DFT results

## C$_{11}$H$_7$Cl$_2$NS in P2$_1$
r²SCAN+rVV10 results
stiffness coefficient c$_{46}$: 0.4 GPa

## TaBa$_3$LiO$_6$ in R-3c
DFT-r2SCAN results
G: 31.3 GPa
Young's modulus: 84.5 GPa
Poisson's ratio σ: 0.35
density: 6.52 g/cc
bulk modulus: 91.5 GPa
universal anisotropy: 1.9

## C$_{12}$H$_{11}$ClFeO in P2$_1$
r²SCAN+rVV10 results
mean Bader charge on iron atoms: 0.84 e
mean Bader charge on hydrogen atoms: 0.10 e
mean Bader charge on carbon atoms: -0.04 e
mean Bader charge on oxygen atoms: -1.20 e
mean Bader charge on chlorine atoms: -0.29 e

## cubic lithium sulfide
vdW-DF-cx results
E$_f$: -1.38 eV per atom
measured: formation enthalpy -447 kJ/mol (cubic)

## Ti$_2$ZnMgO$_6$ in R3
DFT-r2SCAN results
stiffness coefficient c$_{11}$: 346 GPa
stiffness coefficient c$_{12}$: 160 GPa
stiffness coefficient c$_{13}$: 102 GPa
stiffness coefficient c$_{33}$: 278 GPa
stiffness coefficient c$_{44}$: 64.7 GPa
stiffness coefficient c$_{14}$: 18.0 GPa

## BeScB$_2$ in P-3m1
DFT-r2SCAN results
volume: 10.4 Å^3/atom

## Mo4SiO8 in F-43m, temperature: 300
DFT-r2SCAN results
lattice thermal conductivity along [001] at 300 K obtained by solving the BTE with r2SCAN force constants: 31.25 W/(m K)

## RhHf$_5$Sb$_2$ in I4/mcm
DFT-r2SCAN results
volume: 20.8 Å^3/atom

## Mg$_4$Ca$_5$ in C2/m
DFT-r2SCAN results
G: 10.6 GPa
Young's modulus: 27.7 GPa
Poisson's ratio σ: 0.31
density: 1.67 g/cc
bulk modulus: 24.5 GPa
universal anisotropy: 6.1

## PdSe2 in Pa-3, Sb substituting for Pd, 1 in 8
DFT-PBEsol results
density of states within about 0.4 eV of the Fermi energy: 0.549 states/eV per atom

## P63/mmc Ru(10-10) on F-43m TaRuSb(110)
r²SCAN+rVV10 with HSE06 band edges results
remark: this method failed a lab check: a barrier's change between two metals on one substrate
electron injection barrier: 0.72 eV
hole injection barrier: 0.52 eV

## Ir$_3$Ti$_2$Mg in P4/mmm
DFT-r2SCAN results
compression modulus: 185 GPa

## Cu4NbPSe3 in R3m
DFT-r2SCAN results
volume: 19.5 Å^3/atom

## WTaMnO$_6$ in P4$_2$nm, at 300 K
r²SCAN+U results
third-order anharmonic force in classically sampled thermal configurations as a percent of the harmonic force: 15
four-phonon percentage of the total scattering rate of heat-carrying phonons: 8
Wigner coherence term as a percentage of total κ$_L$: 8

## Th$_5$Pr$_3$As$_8$ in R-3m, B$_\text{i}$
r²SCAN+rVV10 results
remark: sensitive to the k-mesh
binding energy for single-B insertion: -2.31 eV

## C4H17N2O12P3Zn2 in Pc
r²SCAN+rVV10 shifted to the HSE06 gap results
direct absorption edge (α = 1 μm⁻¹): 7.27 eV
calculated absorption threshold measured from the band-gap energy: 0.61 eV
direct absorption edge (α = 10 μm⁻¹): 7.97 eV
α$_{dir}$(589 nm): 0.00 per μm
limiting efficiency of a 0.5-micrometre-thick solar cell based on the direct absorption spectrum: 0.0 %

## YAlCO in P63mc
r²SCAN with spin–orbit coupling results
SOC-induced valence-band spin splitting: 0.00 meV
CB spin splitting: 0.00 meV

## WVO$_4$ in Pmc2$_1$
DFT-PBEsol results
E$_f$: -2.12 eV per atom

## triuranium octoxide in P-62m, started as Amm2
DFT-r2SCAN results
E$_f$: -3.43 eV per atom
measured: U3O8 (alpha): formation enthalpy -3574.8 kJ/mol (298 K)

## Ag$_2$Li$_3$Ge$_3$ in Pn-3m, conduction electrons
HSE06 with spin–orbit coupling results
thermopower at 900 K for a doping level of 1e+18 cm⁻³: -17 uV/K
thermopower at 900 K for a doping level of 1e+19 cm⁻³: -17 uV/K
thermopower at 900 K for a doping level of 1e+20 cm⁻³: -19 uV/K
thermopower at 900 K for a doping level of 1e+21 cm⁻³: -33 uV/K

## BaCa(HPO4)2 in P21/c
DFT-r2SCAN results
E$_f$: -2.60 eV per atom

## Pt$_4$Rh$_4$Nb in I4/mmm
DFT-r2SCAN results
compression modulus: 275 GPa

## NiMnScP$_2$ in I-4m2
DFT-r2SCAN results
Sc 3d contribution to N(E$_F$) in states per eV per Sc atom: 0.45
Mn 3d contribution to N(E$_F$) in states per eV per Mn atom: 0.54
Ni 3d contribution to N(E$_F$) in states per eV per Ni atom: 0.30
P 3p contribution to N(E$_F$) in states per eV per P atom: 0.092

## IrRuFeNb in Pmmm
DFT-r2SCAN results
EFG tensor eigenvalue V$_{zz}$ for Ru: -6.83 ×10²¹ V/m²
η$_Q$(Ru): 0.98
Ru quadrupolar coupling constant C$_Q$ (absolute value): 75.9 MHz
highest nuclear quadrupole resonance frequency of ruthenium: 20.2 MHz